DFT results

## Rb2WO4 (space group Fd-3m)
PET-OMat-S (machine-learned potential) results
unit cell volume: 1170 Å³
number of atoms in the cell: 56

## HfO2 (hafnium oxide) (space group C2/m)
TPSSh results
cell volume V (18 atoms): 260.8 Å³

## HfZr2Sb (space group I-4)
DFT-r2SCAN results
cell volume: 731.5 Å³
number of atoms in the cell: 32

## Pb3SSeTe (space group P3m1)
DFT-r2SCAN results
cell volume: 181.1 Å³
number of formula units Z: 1

## GdRu2GeC (space group Cmcm)
DFT-PBEsol results
volume of the conventional unit cell (20 atoms): 308.1 Å³

## CaAl2S4 (space group I422)
MACE-MPA-0+D3(BJ) (machine-learned potential) results
unit cell volume: 294.8 Å³
number of formula units Z: 2
volume per atom: 21.06 Å³

## SrPdCu (space group Imma)
DFT-r2SCAN results
unit cell volume: 232.9 Å³
number of formula units Z: 4
volume per atom: 19.41 Å³

## TiVB3 (space group Cmcm)
DFT-PBEsol results
unit cell volume: 171.2 Å³
number of formula units Z: 4

## Cd2Ge (space group Fm-3m)
revTPSS results
unit-cell volume (12 atoms): 265.6 Å³
volume per atom: 22.13 Å³

## K2NbCl2Br4 (space group C2/m)
PET-MAD-S 1.6 (machine-learned potential) results
cell volume: 547.0 Å³
number of atoms in the cell: 18

## InS (space group R3m)
DFT (LDA) results
conventional cell volume (hexagonal axes): 298.9 Å³
number of atoms in the cell: 12
volume per atom: 24.91 Å³

## GaGe5 (space group P-6m2)
SevenNet-l3i5 (machine-learned potential) results
conventional cell volume: 116.8 Å³
number of atoms in the cell: 6

## C10H4Br4N2 (space group Cc)
r²SCAN+D3(BJ) results
unit cell volume (80 atoms): 1214 Å³

## RbNaMn2O4 (space group Pmmn)
r²SCAN+U+rVV10 results
volume of the conventional unit cell (16 atoms): 198.4 Å³

## rock-salt GaP (space group Fm-3m)
PET-MAD-S 1.6 (machine-learned potential) results
unit cell volume: 133.5 Å³
number of formula units Z: 4

## GaIBr4Cl4 (space group C2)
rev-vdW-DF2 results
volume of the conventional unit cell (Z = 2): 642.6 Å³